DFT results

compound	symmetry	system	method	result
Ga3In2Bi5	I-4m2	-	PET-OMat-S (machine-learned potential)	minimum optical phonon frequency ω_min at the Γ point (imaginary modes negative) 17.13 1/cm
Mg2AuSn	P4/mmm	-	PET-MAD-S 1.6 (machine-learned potential)	minimum optical phonon frequency ω_min at the Γ point (imaginary modes negative) 51.65 1/cm
Cs2Rb2NaAg3S4	Fmm2	lattice fixed to that of Cs2Rb2K3NaS4	DFT (PBEsol)	minimum optical phonon frequency ω_min at the Γ point (imaginary modes negative) -45.10 1/cm
Ti3AuAl2	P4/mmm	-	DFT (PBEsol)	minimum optical phonon frequency ω_min at the Γ point (imaginary modes negative) 90.79 1/cm; e-ph resistivity at room temperature (I ∥ ab) 22.51 μΩ·cm; phonon-limited electrical resistivity ρc at room temperature 44.97 μΩ·cm; electron-phonon mass enhancement parameter λ 0.423; electron MFP at room temperature 4.311 nm
In2Ga2N3As	Pmm2	+1.2% biaxial strain in the (010) plane	DFT (PBEsol)	minimum optical phonon frequency ω_min at the Γ point (imaginary modes negative) 58.68 1/cm
NaCaLuH6	P-6	under 10 GPa pressure	Hartree-Fock	minimum optical phonon frequency ω_min at the Γ point (imaginary modes negative) 66.31 1/cm
Zr2PbGeS6Se2	Cm	-	PET-MAD-S 1.6+D3(BJ) (machine-learned potential)	minimum optical phonon frequency ω_min at the Γ point (imaginary modes negative) 31.72 1/cm
InGaAl2P4	P-42m	-	DFT (PBEsol)	minimum optical phonon frequency ω_min at the Γ point (imaginary modes negative) 76.31 1/cm
La3In2Ge	P-3m1	-	MACE-MPA-0 (machine-learned potential)	minimum optical phonon frequency ω_min at the Γ point (imaginary modes negative) 54.09 1/cm
dry ice (CO2)	-	under 4 GPa pressure	DFT-LDA	minimum optical phonon frequency ω_min at the Γ point (imaginary modes negative) 111.3 1/cm
In7As2Sb5	R3m	+1.5% [11-20] uniaxial strain	DFT (PBEsol)	minimum optical phonon frequency ω_min at the Γ point (imaginary modes negative) 19.94 1/cm
RbLi2InF6	R-3	-	SevenNet-0 (machine-learned potential)	minimum optical phonon frequency ω_min at the Γ point (imaginary modes negative) 52.49 1/cm
Rb2NaAgTiSe4	C222	under 4 GPa pressure	r²SCAN+D3(BJ)-ATM	minimum optical phonon frequency ω_min at the Γ point (imaginary modes negative) 18.91 1/cm; mean clamped-ion dielectric constant 4.865; long-wavelength refractive index n∞ averaged over polarisation directions 2.206
Mg6TiO8	Fm-3m	-	HSE06 hybrid DFT	minimum optical phonon frequency ω_min at the Γ point (imaginary modes negative) 191.9 1/cm
BaCaIr2Ge6	Amm2	-	DFT (PBEsol)	minimum optical phonon frequency ω_min at the Γ point (imaginary modes negative) 77.18 1/cm
CdZn2S2Se	R3m	-	Stillinger-Weber (force field)	minimum optical phonon frequency ω_min at the Γ point (imaginary modes negative) 75.82 1/cm
Pt2Si	Fm-3m	-	DFT (PBEsol)	minimum optical phonon frequency ω_min at the Γ point (imaginary modes negative) 164.3 1/cm
SrPdBi2O6	R3	-	MACE-MPA-0 (machine-learned potential)	minimum optical phonon frequency ω_min at the Γ point (imaginary modes negative) 75.55 1/cm
NbS2	R-3m	under 1.5 GPa pressure	HSE06+D3(BJ)	minimum optical phonon frequency ω_min at the Γ point (imaginary modes negative) 242.4 1/cm
Mg3BN3	P4/mmm	P4/mmm before relaxation	AM05	minimum optical phonon frequency ω_min at the Γ point (imaginary modes negative) 145.7 1/cm
V2TaC2	C2/c	-	DFT (PBEsol)	minimum optical phonon frequency ω_min at the Γ point (imaginary modes negative) 146.6 1/cm; electron-phonon mass enhancement parameter λ 0.334; electron MFP at room temperature 5.596 nm
Bi3O4Cl	P4/mmm	-	DFT (PBEsol)	minimum optical phonon frequency ω_min at the Γ point (imaginary modes negative) 53.52 1/cm; mean clamped-ion dielectric constant 6.457; long-wavelength refractive index n∞ averaged over polarisation directions 2.541
LuAuO2	P63/mmc	-	PBEsol+U+D3	minimum optical phonon frequency ω_min at the Γ point (imaginary modes negative) 18.91 1/cm
RuGe	P6/mmm	lattice fixed to that of FeGe	HISS	minimum optical phonon frequency ω_min at the Γ point (imaginary modes negative) -28.07 1/cm